Task: estimate the DFT (PBEsol) result for CaAl₂O₄ (P2₁/m).
Answer: density 3.63 g cm⁻³ and decomposition energy (negative if stable) -23 meV per atom
Experiment gives CaAl2O4 (monoclinic, P21/c) a density of 2.982 g/cm³.

Q: What does DD-RSH-CAM give for a magnesium interstitial (Mgᵢ) in Al₇BN₈ (Cm)?
A: The ZPL energy for hole capture by the +1 charge state is 3.61 eV, the average phonon energy for hole capture in charge state +1 is 90 meV and the FWHM at 300 K of the luminescence from hole capture by a centre of charge +1 is 0.82 eV.

Task: estimate the SevenNet-0 (machine-learned potential) result for Mg2HgMnTe4 (P3m1) (remark: not the ground state).
Answer: bulk modulus K 36 GPa

Q: What does PET-OMAD-S (machine-learned potential) give for TaNb2W2Mo (Amm2)?
A: The mean atomic volume is 16.5 Å3/atom.

Task: estimate the r2SCAN meta-GGA result for a UO₃(101̄) slab (C2/c).
Answer: surface ionization potential 8.08 eV

Q: What does DFT-LDA give for SnGe₃Se₃Te (Pm) (-0.8% biaxial strain in the (001) plane)?
A: The calculated bandgap energy is 0.40 eV.

Task: estimate the r2SCAN meta-GGA result for ZrVO₄F (C2/m).
Answer: wavenumber ν̃ of the most intense IR line 709 cm-1, intensity of the strongest IR band 2111 km/mol, total infrared absorption intensity 9162 km/mol and highest longitudinal-optic (LO) polar mode frequency 1070 cm-1

Task: estimate the r2SCAN meta-GGA result for CdThF₆ (Fm3̄m).
Answer: F 2p orbital occupancy per atom 5.5 and centre of gravity of the occupied F 2p states with respect to the top of the valence band -1.55 eV